DFT results

When Na2SrCeTe4 (P2/m, monoclinic) is calculated with r2SCAN shifted to the HSE06 gap+SOC, the calculated E_onset − E_g is 0.44 eV, the direct-transition absorption onset at α = 10 × 10⁴ cm⁻¹ is 1.79 eV, the direct absorption coefficient at 589 nm is 23 per μm and the η_max of an ideal 0.5 μm thick solar cell (direct transitions only) is 20.3 %.

We ran r2SCAN+rVV10 shifted to the HSE06 gap on RbTlSe5 (Cm, monoclinic) and found that its calculated E_onset − E_g is 0.23 eV, its direct-transition absorption onset at α = 10 × 10⁴ cm⁻¹ is 1.77 eV, its direct absorption coefficient at 589 nm is 19 per μm and its η_max of an ideal 0.5 μm thick solar cell (direct transitions only) is 25.9 %.

When ordered Cs2.5K0.5Bi (P-6m2, hexagonal) is calculated with r2SCAN+rVV10 shifted to the HSE06 gap, the calculated E_onset − E_g is 0.44 eV, the direct-transition absorption onset at α = 10 × 10⁴ cm⁻¹ is 1.28 eV, the direct absorption coefficient at 589 nm is 30 per μm and the η_max of an ideal 0.5 μm thick solar cell (direct transitions only) is 3.0 %.

When C10H6N8 (P21/c, monoclinic) is calculated with r2SCAN+rVV10 shifted to the HSE06 gap, the calculated E_onset − E_g is 0.16 eV, the direct-transition absorption onset at α = 10 × 10⁴ cm⁻¹ is 3.89 eV, the direct absorption coefficient at 589 nm is 0.00 per μm and the η_max of an ideal 0.5 μm thick solar cell (direct transitions only) is 5.5 %.

We ran r2SCAN+rVV10 shifted to the HSE06 gap on VSe2 (P-6m2, hexagonal) and found that its calculated E_onset − E_g is 0.26 eV, its direct-transition absorption onset at α = 10 × 10⁴ cm⁻¹ is 1.51 eV, its direct absorption coefficient at 589 nm is 39 per μm and its η_max of an ideal 0.5 μm thick solar cell (direct transitions only) is 17.2 %.

When GeS (P3m1, trigonal) is calculated with r2SCAN+rVV10 shifted to the HSE06 gap, the calculated E_onset − E_g is 1.61 eV, the direct-transition absorption onset at α = 10 × 10⁴ cm⁻¹ is 2.93 eV, the direct absorption coefficient at 589 nm is 0.00 per μm and the η_max of an ideal 0.5 μm thick solar cell (direct transitions only) is 3.5 %.

We ran r2SCAN+rVV10 shifted to the HSE06 gap on Tl3ErSc2Se6 (C2/m, monoclinic) (remark: 4f levels left out) and found that its calculated E_onset − E_g is 1.13 eV, its direct-transition absorption onset at α = 10 × 10⁴ cm⁻¹ is 2.95 eV, its direct absorption coefficient at 589 nm is 0.26 per μm and its η_max of an ideal 0.5 μm thick solar cell (direct transitions only) is 7.9 %.

When AlPoCl (Pnnm) is calculated with r2SCAN shifted to the HSE06 gap+SOC, the calculated E_onset − E_g is 0.02 eV, the direct-transition absorption onset at α = 10 × 10⁴ cm⁻¹ is 3.04 eV, the direct absorption coefficient at 589 nm is 0.00 per μm and the η_max of an ideal 0.5 μm thick solar cell (direct transitions only) is 12.8 %.

We ran r2SCAN+U shifted to the HSE06 gap on NaBiMoReO8 (I-4, tetragonal) and found that its calculated E_onset − E_g is 0.09 eV, its direct-transition absorption onset at α = 10 × 10⁴ cm⁻¹ is 1.76 eV, its direct absorption coefficient at 589 nm is 17 per μm and its η_max of an ideal 0.5 μm thick solar cell (direct transitions only) is 25.8 %.

We ran r2SCAN+rVV10 shifted to the HSE06 gap on Li4Ce3Se8 (R-3m) and found that its calculated E_onset − E_g is 0.19 eV, its direct-transition absorption onset at α = 10 × 10⁴ cm⁻¹ is 2.10 eV, its direct absorption coefficient at 589 nm is 10 per μm and its η_max of an ideal 0.5 μm thick solar cell (direct transitions only) is 23.1 %.

When CrGeSe3 (R-3, rhombohedral) is calculated with r2SCAN+rVV10 shifted to the HSE06 gap, the calculated E_onset − E_g is 0.36 eV, the direct-transition absorption onset at α = 10 × 10⁴ cm⁻¹ is 2.31 eV, the direct absorption coefficient at 589 nm is 3.9 per μm and the η_max of an ideal 0.5 μm thick solar cell (direct transitions only) is 18.4 %.

We ran r2SCAN shifted to the HSE06 gap on Zn2P3Cl (C2/c) and found that its calculated E_onset − E_g is 0.55 eV, its direct-transition absorption onset at α = 10 × 10⁴ cm⁻¹ is 3.45 eV, its direct absorption coefficient at 589 nm is 0.00 per μm and its η_max of an ideal 0.5 μm thick solar cell (direct transitions only) is 4.4 %.